DFT results

We ran r²SCAN+U on orthorhombic vanadium ferrite (space group No. 74) and found that its total magnetic moment is 1.00 μB/formula unit.
We ran r2SCAN on Bi2AmO4At (space group P4/mmm) and found that its total magnetic moment is 0.00 μB/formula unit.